When AsFRhSr in P4/nmm is calculated with r²SCAN, the net magnetic moment is 0.35 μB per formula unit.

When Ac2Mo3O12 in C2/c is calculated with r²SCAN, the total spin moment is 0.00 μB per formula unit.

We ran BEEF-vdW on LiThTl2 in Fm-3m and found that its magnetic moment is 0.00 μB/formula unit.

We ran GGA-PBEsol on FeCoNi6 in R-3m (remark: another spin order may be lower) and found that its magnetic moment per formula unit is 7.87 μB.

When F8LaNa2Y in I-4 is calculated with HSE, the magnetic moment is 0.00 μB/formula unit.

We ran r²SCAN on EuNiO3 in Pnma and found that its total magnetic moment is 7.0 μB per formula unit.

We ran GGA-PBEsol on B4Mn4TiV3 in Amm2 (remark: another spin order may be lower) and found that its total magnetic moment is 1.28 μB per formula unit.

When CuMo3S8V in Pnnm is calculated with r²SCAN, the magnetic moment is 0.00 μB per formula unit.

We ran r²SCAN on Li3Na3O4Zn in P63mc and found that its total spin moment per formula unit is 0.00 μB.

We ran r²SCAN+rVV10 on Mg3N5PSi in P1 and found that its net moment per formula unit is 0.00 μB.

When HgMgS2 in P-4m2 is calculated with r²SCAN+rVV10, the total spin moment per formula unit is 0.00 μB.

We ran HSE06+D3 on Bi2BrIS2 in P2/c and found that its net magnetic moment is 0.00 μB/formula unit.

We ran r²SCAN on Ca2O4Ti in P21 and found that its total magnetic moment is 0.00 μB/formula unit.

When C2H7CeO8S in P-1 is calculated with r²SCAN+rVV10, the total magnetic moment is 1.00 μB/formula unit.

When SbTi3 in I4/mcm is calculated with r²SCAN (remark: the magnetic order is undecided), the net magnetic moment is 0.00 μB per formula unit.

When CSc3Zn in Pm-3m is calculated with r²SCAN, the total spin moment is 0.88 μB per formula unit.

When Ga4MnP5 in I-4 is calculated with r²SCAN, the total spin moment is 4.0 μB/formula unit.

When Mg14NaV in P-6m2 is calculated with GGA-PBEsol (remark: another spin order may be lower), the total magnetic moment is 3.26 μB/formula unit.

We ran OFR2 on C3NTi4 in Pm-3m and found that its magnetic moment per formula unit is 0.00 μB.

When Al4GdY in F-43m is calculated with WC, the total spin moment per formula unit is 7.52 μB.

We ran GGA-PBEsol on TiCo3B2 in P6/mmm and found that its total magnetic moment is 0.19 μB per formula unit.

We ran r²SCAN on Th3CoAl3Si2 in P-62m and found that its magnetic moment is 1.00 μB/formula unit.

When thallium monoselenide in R-3m is calculated with r²SCAN, the total magnetic moment is 0.00 μB per formula unit.

When CoGd2Ir5Pt4 in Immm is calculated with HSE (remark: doubtful: the cell isn't fully relaxed; another spin order may be lower), the magnetic moment per formula unit is 16.08 μB.